Simulation summary

C40 VSi2 was studied in r2SCAN+D3, where its volume of the unit cell (9 atoms) equals 110.3 Å³. Within PET-OMat-S (machine-learned potential), InCoTiHf (space group P4mm) is found to have a unit-cell volume of 69.91 Å³ and a number of atoms in the cell of 4. Within DFT (PBEsol), BiTi2Sc2Sb (space group I4mm) is found to have a volume of the conventional unit cell of 250.2 Å³ and a number of formula units Z of 2. Within MACE-MPA-0 (machine-learned potential), Nb6AlBi (space group Pm-3) is found to have a unit cell volume of 148.7 Å³ and a number of formula units Z of 1. PdMn (space group P4/mmm) was studied in DFT (PBEsol), where its unit cell volume (2 atoms) equals 27.88 Å³. TiLaGe (space group P4/nmm) was studied in DFT (PBEsol), where its conventional cell volume equals 133.8 Å³ and its number of formula units Z equals 2. Zr2SnC MAX phase (space group P63/mmc) was studied in vdW-DF3-opt2, where its cell volume V equals 142.8 Å³, its number of formula units Z equals 2 and its volume per atom equals 17.85 Å³. PtNbS2Te2 (space group P2/m) was studied in r2SCAN+rVV10 (remark: doubtful: it relaxed to a cell whose proportions differ from the given one's by over 8%), where its cell volume V (6 atoms) equals 145.7 Å³. V2RbCsN4 (space group F-43m) was studied in vdW-DF3-opt2, where its unit-cell volume equals 569.2 Å³ and its number of formula units Z equals 4. Pt2Si (space group I4/mmm) was studied in MACE-MPA-0 (a learned potential that was trained on PBE), at its own relaxed structure and not DFT's (remark: in space group Fm-3m), where its unit cell volume equals 93.66 Å³, its number of atoms in the cell equals 6 and its volume per atom equals 15.61 Å³. SnTiPb2O6 (space group Pmm2) was studied in DFT (PBEsol), where its volume of the conventional unit cell equals 131.4 Å³, its number of atoms in the cell equals 10 and its volume per atom equals 13.14 Å³. TaHfSi2C4 (space group P3m1) was studied in LAK, where its cell volume (Z = 1) equals 103.1 Å³. Sn2Ge8Se3S3Te4 (space group Amm2) was studied in PET-MAD-S 1.6 (machine-learned potential), where its volume of the conventional unit cell equals 1013 Å³ and its number of formula units Z equals 2. Within MS2, K2SO4 (space group Pnma) is found to have a volume of the conventional unit cell of 433.4 Å³ and a number of atoms in the cell of 28. Al4GaN2As3 (space group I-4m2) was studied in PET-OMat-S (machine-learned potential), where its unit cell volume equals 346.4 Å³ and its number of atoms in the cell equals 20. Within r2SCAN+D4, C32H34BO4N (space group P1) is found to have a unit cell volume (Z = 1) of 646.6 Å³. BiAgSe2 (space group P3m1) was studied in r2SCAN+rVV10, where its cell volume (Z = 1) equals 109.0 Å³. Within HSE06 hybrid DFT, Al2MgGeO6 (space group Imma) is found to have a volume of the unit cell (80 atoms) of 771.2 Å³. GaBAs2 (space group P-4m2) was studied in DFT (PBEsol), where its cell volume V (Z = 1) equals 71.93 Å³. Nb4Te3 (space group R-3m) was studied in DFT-LDA, where its cell volume (hexagonal axes, Z = 3) equals 422.6 Å³ and its volume per atom equals 20.12 Å³. ordered In0.75Ga0.25P0.25Sb0.75 (space group Pm) was studied in PBEsol+D3(BJ), where its unit cell volume (8 atoms) equals 237.3 Å³. Within PET-MAD (a learned potential that was trained on r2SCAN), at its own relaxed structure and not DFT's, anglesite (PbSO4) (space group Pnma) is found to have a unit cell volume (24 atoms) of 319.7 Å³. GaNi2As (space group Pmn21) was studied in r2SCAN meta-GGA, where its cell volume V (8 atoms) equals 107.1 Å³. Within r2SCAN meta-GGA, Bi2MgCs4 (space group R-3m) is found to have a conventional cell volume (hexagonal axes, Z = 3) of 1252 Å³.